First-principles data

| formula | symmetry | method | remark | enthalpy of formation [eV/atom] |
|---|---|---|---|---|
| LaMn₃Ga₄O₁₂ | Im-3, no. 204 | r2SCAN+U | - | -2.34 |
| La₃NiInS₇ | P6₃, no. 173 | GAM | not the ground state; doubtful: it includes the strain energy of another functional's geometry | -1.24 |
| MgBi₂O₄ | C2/m, no. 12 | DFT (r2SCAN) | - | -1.59 |
| Na3Li2I5 | Imm2 | MACE-MPA-0 (machine-learned potential) | - | -1.34 |
| SrGa₂Sn₃ | Cmcm, no. 63 | DFT (r2SCAN) | - | -0.26 |
| KAg2AsO4 | I222 | hybrid DFT (HSE06) | - | -1.09 |
| In₇N₃Sb₂As₂ | P1, no. 1 | DFT (r2SCAN) | - | -0.07 |
| Rb3NiNp2O9 | P-3m1 | r2SCAN+U | - | -2.46 |
| LaYAuZn | P4mm, no. 99 | DFT (r2SCAN) | - | -0.62 |
| Sr₇MgBi₄I₄ | Pc, no. 7 | r2SCAN+rVV10 | - | -1.39 |
| La₂SnS₅ | Pbam, no. 55 | r2SCAN+rVV10 | - | -1.82 |
| Sr₁₂MgAg₅ | Immm, no. 71 | DFT (r2SCAN) | - | -0.15 |
| CsCa₃O | P4mm, no. 99 | DFT (r2SCAN) | - | -1.23 |
| Nb₅CN₄ | R-3m, no. 166 | SevenNet-0 (machine-learned potential) | - | -0.85 |
| Cu₂TeF₆ | P-31m, no. 162 | hybrid DFT (HSE06) | - | -1.60 |
| Ba2CdS2I2 | I4/mmm | r2SCAN+rVV10 | - | -1.82 |